First-principles data

1. monoclinic IrScY$_{2}$ (space group P2$_{1}$/c): r²SCAN total magnetization per formula unit 0.31 μB
2. tetragonal Ag$_{2}$Mg$_{3}$ (space group I4/mmm): r2SCAN+rVV10 magnetic moment 0.00 μB/formula unit
3. orthorhombic CdCoO$_{7}$Ta$_{2}$ (space group Ima2): PBE+U total spin moment 0.00 μB/formula unit
4. tetragonal samarium oxyfluoride (SmOF) (space group P4/nmm): PBEsol+SOC (remark: other calculations of this phase find no net moment) total magnetic moment 4.96 μB per formula unit
5. trigonal Cs$_{3}$F$_{9}$Hg$_{2}$ (space group P-3m1): r²SCAN total magnetic moment per formula unit 0.00 μB
6. monoclinic AlF$_{6}$Mo (space group C2/m): r2SCAN+U total magnetization per formula unit 0.00 μB
7. chalcopyrite copper aluminum ditelluride: r²SCAN magnetic moment 0.00 μB/formula unit
8. Ag2GaBO4 (space group I-4): r²SCAN total spin moment per formula unit 0.00 μB
9. trigonal Ag$_{2}$Br$_{9}$Cs$_{3}$Np (space group P-3m1): r2SCAN+rVV10 total magnetic moment 0.00 μB/formula unit
10. CaMnHf2Se6 (space group P2/m): r²SCAN net magnetic moment 0.00 μB per formula unit
11. Na2TiGeO5 (space group P4/nmm): r²SCAN total spin moment 0.00 μB/formula unit
12. hexagonal AlCa$_{3}$N (space group P6$_{3}$/mmc): GGA-PBE net moment per formula unit 0.00 μB
13. MnV(BO3)2 (space group P-1): r2SCAN+rVV10 total magnetic moment 0.00 μB per formula unit
14. Ag2ZnSiS4 (space group I-4): r2SCANh magnetic moment 0.00 μB/formula unit
15. BaMg2Cu2 (space group I4/mmm): GGA-PBE total spin moment 0.00 μB/formula unit
16. cubic CeInRh$_{2}$ (space group Fm-3m): GGA-PBE magnetic moment 0.4 μB per formula unit
17. Zn2(BF4)As (space group I-42d): r2SCAN+rVV10 total magnetic moment per formula unit 0.00 μB
18. hexagonal copper germanide (Cu$_{3}$Ge) (space group P6$_{3}$/mmc): GGA-PBEsol net moment 0.00 μB/formula unit
19. orthorhombic CGeRu$_{2}$Y (space group Cmcm): GGA-PBEsol magnetic moment 0.00 μB per formula unit
20. inverse Heusler CoFe$_{2}$Si: r²SCAN total spin moment 5.25 μB/formula unit
21. triclinic Ag$_{2}$Cu$_{2}$NiPd$_{7}$ (space group P1): GGA-PBEsol (remark: another spin order may be lower) net magnetic moment 1.35 μB per formula unit
22. tetragonal americium oxychloride (AmOCl) (space group P4/nmm): r²SCAN total spin moment per formula unit 6.0 μB
23. hexagonal Au$_{3}$CaCuSi$_{4}$Y$_{3}$ (space group P6$_{3}$/mmc): r²SCAN magnetic moment per formula unit 0.00 μB
24. tetragonal Ge$_{2}$Y$_{3}$ (space group P4/mbm): r²SCAN magnetic moment 0.66 μB per formula unit